crystal; space group; method; remark; result
LaPtAu₃; Imm2; DFT-HSE06; -; volume of the conventional unit cell (Z = 2) 211.6 Å³
ThTaN3; R3c; DFT-r2SCAN; -; volume of the conventional unit cell (hexagonal axes, Z = 6) 397.8 Å³
LaHfGa2; Cmmm; DFT-PBEsol; doubtful: it relaxed to a cell whose proportions differ from the given one's by over 8%; volume of the conventional unit cell (8 atoms) 170.8 Å³
KMgCl₃ (potassium magnesium trichloride); P6₃/mmc; r2SCAN+rVV10; -; volume of the conventional unit cell (Z = 2) 248.5 Å³
GeSb2Se2Te2; R-3m; DFT (LDA); -; "volume of the conventional unit cell (hexagonal axes, Z = 3) 547.8 Å³; volume per atom 26.08 Å³"
EuSe2; P4/nmm; MACE-MPA-0 (machine-learned potential); -; "volume of the conventional unit cell 152.6 Å³; number of atoms in the cell 6"
ordered ZnS₀.₅Se₀.₅; P3m1; Stillinger-Weber (force field); -; "volume of the conventional unit cell 85.65 Å³; number of atoms in the cell 4; volume per atom 21.41 Å³"
Ca₃Tl₅; Cmcm; r2SCAN+rVV10; -; volume of the conventional unit cell (32 atoms) 892.5 Å³
Ti₃S; R-3c; PET-OMat-S (machine-learned potential); -; volume of the conventional unit cell (hexagonal axes, Z = 6) 411.0 Å³
Ca2SSe; P-4m2; SevenNet-0 (machine-learned potential); -; "volume of the conventional unit cell 137.0 Å³; number of formula units Z 1; volume per atom 34.24 Å³"
Rh₃MnAs₄; Pm; AM05; -; "volume of the conventional unit cell 120.0 Å³; number of atoms in the cell 8"
GeBiSbS₄; I-4m2; DFT-PBEsol; -; "volume of the conventional unit cell 322.9 Å³; number of atoms in the cell 14"
GeSb2Te4; R3m; DFT (LDA); -; "volume of the conventional unit cell (hexagonal axes, 21 atoms) 635.7 Å³; volume per atom 30.27 Å³"
TiCrTe₂; P-3m1; MACE-MPA-0 (machine-learned potential); doubtful: it relaxed to a cell whose proportions differ from the given one's by over 8%; "volume of the conventional unit cell 90.80 Å³; number of formula units Z 1"
Ga2InN3; Immm; PET-OMat-S (machine-learned potential); -; volume of the conventional unit cell (12 atoms) 131.3 Å³
PbSn3S4; Cmmm; LAK; -; "volume of the conventional unit cell 428.4 Å³; number of formula units Z 2; volume per atom 26.77 Å³"
Al₁₅RuW₈O₄₈; P312; DFT-HSE06; -; "volume of the conventional unit cell 671.0 Å³; number of atoms in the cell 72"
Y₃RuNi₂; P4/mmm; DFT-PBEsol; -; "volume of the conventional unit cell (Z = 1) 111.8 Å³; volume per atom 18.63 Å³"
CdCl2-type cobaltous chloride; R-3m; rev-vdW-DF2; -; "volume of the conventional unit cell (hexagonal axes) 179.5 Å³; number of formula units Z 3; volume per atom 19.95 Å³"
LaTa2NbN6; I4/mmm; DFT-r2SCAN; -; "volume of the conventional unit cell (Z = 4) 500.0 Å³; volume per atom 12.50 Å³"
fcc elemental ruthenium; -; DFT-PBEsol; -; "volume of the conventional unit cell (4 atoms) 53.50 Å³; volume per atom 13.37 Å³"
La2Ni4GaSi3; P-4m2; DFT-r2SCAN; -; volume of the conventional unit cell (10 atoms) 163.6 Å³
Sr2ZnGa3Al4; P-4m2; DFT-HSE06; -; "volume of the conventional unit cell (10 atoms) 212.3 Å³; volume per atom 21.23 Å³"
MoSeBr3; C2/m; r2SCAN+rVV10; -; volume of the conventional unit cell (20 atoms) 525.2 Å³